Simulation summary

Calculations on Ti2VGa (space group P4/mmm) with r²SCAN yield a total magnetic moment of 0.00 μB/formula unit. With PBEsol, we obtain for B19 TiAu martensite a magnetic moment of 0.48 μB/formula unit. With r²SCAN, we obtain for ZnGaAlO4 (space group Imma, orthorhombic) a total magnetic moment of 0.00 μB per formula unit. With r²SCAN, we obtain for Fe2OsO6 (space group P-31m, trigonal) a net moment per formula unit of 8.00 μB. With r2SCAN+U, we obtain for KMnWF6 (space group P4mm, tetragonal) a net magnetic moment of 0.00 μB/formula unit. With r2SCAN+rVV10, we obtain for Ca2ThO4 (space group Cmcm) a total magnetic moment of 0.00 μB per formula unit. With HSE06, we obtain for ZrMoSe2Te2 (space group P2/m, monoclinic) (remark: another spin order may be lower) a net magnetic moment of 1.77 μB/formula unit. Calculations on La2NdYPd4 (space group Cm, monoclinic) with HSE06 (remark: another spin order may be lower) yield a magnetic moment of 3.27 μB/formula unit. Calculations on La2Mg17 (space group R-3m, rhombohedral) with r²SCAN yield a magnetic moment of 0.00 μB per formula unit. With LDA, we obtain for CuScPCl (space group R3m, rhombohedral) a total spin moment per formula unit of 0.00 μB. With r²SCAN, we obtain for Mo2GaC MAX phase (space group P63/mmc) a total spin moment of 0.00 μB/formula unit. With rVV10, we obtain for VGe2I6 (space group C2/m, monoclinic) a total magnetic moment of 3.00 μB per formula unit. Calculations on Pt3InN (space group Pm-3m, cubic) with r²SCAN yield a magnetic moment per formula unit of 0.00 μB. With r²SCAN, we obtain for CsTi2W8Si20N40 (space group Pm) a magnetic moment of 0.00 μB/formula unit. With r2SCAN+rVV10, we obtain for Hf5AuBi2 (space group I4/mcm) a net moment per formula unit of 0.00 μB. Calculations on CrSi2-type NbGe2 with r²SCAN yield a total magnetic moment of 0.00 μB per formula unit.